Simulation summary

crystal & symmetry & system & functional & remark & result \\
\hline
strontium scandium gallium sulfide (Sr$_{2}$ScGaS$_{5}$) & Cmc2$_{1}$ & strontium vacancy defect ($\mathrm{Vac_{Sr}}$), on the 4a site, fractional coordinates 0, 0.12, 0 & hybrid DFT (HSE06) & further charges may be stable & charge-state transition level (0/2+) under the CBM 2.20 eV; charge-state transition level (2-/0) referenced to the VBM 1.09 eV; charge-state transition level (2-/0) under the CBM 1.84 eV \\
Ba$_{3}$P$_{6}$O$_{6}$N$_{8}$ & P$\bar{3}$ & nitrogen self-interstitial ($\mathrm{N_{i}}$) & r²SCAN with HSE06 band edges & further charges may be stable & charge-state transition level (2+/3+) under the CBM 5.51 eV; charge-state transition level (+/2+) referenced to the VBM 1.14 eV; charge-state transition level (+/2+) under the CBM 4.89 eV; charge-state transition level (-/+) referenced to the VBM 1.82 eV; charge-state transition level (-/+) under the CBM 4.21 eV \\
ordered Hf$_{0.5}$Ti$_{0.5}$O$_{2}$ & P$\bar{1}$ & hafnium self-interstitial ($\mathrm{Hf_{i}}$) & r²SCAN with HSE06 band edges & further charges may be stable & charge-state transition level (3+/4+) under the CBM 1.60 eV \\